Simulation summary

Crystal	Symmetry	System	Method	Remark	Result
Ba3GeO	Pnma	(010) surface, ending in half a plane of Ba over BaGe, from the bulk band edges	HSE	-	surface electron affinity 1.58 eV
HgCd₂S₃(100)	Cmc2₁, #36	CdS-terminated, with CdS beneath, from the bulk band edges	r2SCAN+rVV10	-	surface electron affinity 5.17 eV
Cu₂Ga₂TeS₃(201̄)	C2, #5	Cu-terminated, with S beneath, from the bulk band edges	r²SCAN	-	surface electron affinity 4.15 eV
ScRhZn4	F-43m	(111) surface, ending in Sc over Zn, from the bulk band edges	HSE	-	surface electron affinity 2.80 eV
Ca₂Rh₃O₈(100)	C2/m, #12	Ca-terminated, with 4 O beneath, from the bulk band edges	HSE	-	surface electron affinity 3.76 eV
ordered AgBr₀.₅I₀.₅	-	two-dimensional crystal, two layers, turned 180°, I over a hollow	r2SCAN+D3(BJ)	doubtful	electron affinity 4.67 eV
K₂LiAlH₆(0001)	R3̄m, #166	terminated by half a plane of Li, with KH₃ beneath, from the bulk band edges	HSE	-	surface electron affinity -0.49 eV
In₃(PO₄)₂(100)	I4̄3d, #220	terminated by half a plane of O, with P, 2 O, 3 In, 2 O, P, 4 O and P beneath, from the bulk band edges	HSE	-	surface electron affinity 3.19 eV
CsYbS₂(112̄0)	R3̄m, #166	7.9 Å film	r²SCAN	4f levels left out	surface electron affinity 1.53 eV
LaBiO₄	-	(001)-cut slab, about 10 Å thick (on the ordered crystal's own axes), with S for the outermost O	r²SCAN	-	electron affinity 5.40 eV
LiMg₄Os₂H₁₃(0001)	P6₃/mmc, #194	MgH₃-terminated, with Os beneath, from the bulk band edges	HSE	-	surface electron affinity 1.35 eV
GdY15O24	C2	(001) surface, ending in YO2 over O, 2 Y, O, YO2, YO3 and GdY, from the bulk band edges	r²SCAN	-	surface electron affinity 0.69 eV
Ag2CuVTe4	P-42m	(111) surface, ending in V over Te, from the bulk band edges	r2SCAN+rVV10	-	surface electron affinity 4.03 eV
InCl₃ (indium(III) chloride)	-	titanium atom occupying an indium lattice site (Ti_{In}) in a sheet, 1 in 8	HSE03	-	electron affinity 4.52 eV
K₆HgSe₄(101̄0)	P6₃mc, #186	K-terminated, with 2 K beneath, from the bulk band edges	HSE	-	surface electron affinity 1.18 eV
monoclinic barium bismuthate(201̄)	C2/m, #12	terminated by half a plane of Bi, with 2 O beneath, from the bulk band edges	HSE	-	surface electron affinity 2.92 eV
Ca₃SnS₄(001)	P4/mmm, #123	SnS-terminated, with CaS beneath, from the bulk band edges	HSE	-	surface electron affinity 3.60 eV
MoMn₂P₁₂(201̄)	C2/c, #15	P-terminated, with P, P and P beneath, from the bulk band edges	HSE	-	surface electron affinity 5.06 eV
ZrS3	P21/m	(101) surface, ending in S over S and ZrS, from the bulk band edges	HSE	-	surface electron affinity 4.42 eV
LaP₃O₉ (lanthanum metaphosphate)	C222₁, #20	(010) face, terminated by 2 O, with 2 P beneath, from the bulk band edges	HSE	-	surface electron affinity 3.71 eV
CsSbF₄ (cesium tetrafluoroantimonate(III))	Pbam, #55	(110) face, Cs-terminated, with F beneath, from the bulk band edges	HSE	-	surface electron affinity 0.72 eV
Ga₂SeTe₂(010)	Cc, #9	14.0 Å film	DFT-LDA	-	surface electron affinity 4.59 eV
SrSmCuS₃(101)	Pnma, #62	Cu-terminated, with half a plane of S and S beneath, from the bulk band edges	r²SCAN	4f levels left out	surface electron affinity 4.24 eV
Ba₂Cu₂CoO₂S₂(101)	I4/mmm, #139	S-terminated, with Cu beneath, from the bulk band edges	HSE	-	surface electron affinity 1.70 eV
CdSiP₂ (cadmium silicon phosphide)	I4̄2d, #122	(110) face, 14.0 Å film	r2SCAN+D4	-	surface electron affinity 4.30 eV
HfGeO4	P-421m	(100) surface, 11.6 Å film	GGA-PBEsol	-	surface electron affinity 4.92 eV
ordered Ge₀.₂₅Si₀.₇₅(110)	I4̄2d, #122	11.6 Å film, hydrogen-capped	LAK	-	surface electron affinity 3.25 eV
SmFe₃(BO₃)₄ (samarium ferroborate)	R32, #155	(112̄3) face, O-terminated, with 2 O and B beneath, from the bulk band edges	HSE	4f levels left out	surface electron affinity 3.94 eV
CuCrZrS₄(110)	Imma, #74	terminated by half a plane of Cu, with S beneath, from the bulk band edges	HSE	-	surface electron affinity 4.97 eV
CuMg₅O₆(021)	C2/m, #12	terminated by half a plane of O, with half a plane of Cu, half a plane of O and Mg beneath, from the bulk band edges	HSE	-	surface electron affinity 2.70 eV
BaCaSn₂O₆(010)	Pmn2₁, #31	terminated by 2 O, with BaSn₂O beneath, from the bulk band edges	HSE	-	surface electron affinity 3.57 eV
SbAs₃Te₆(103̄)	P2₁/m, #11	Te-terminated, with AsTe, Sb, half a plane of Te and 2 Te beneath, from the bulk band edges	r2SCAN+rVV10	-	surface electron affinity 4.34 eV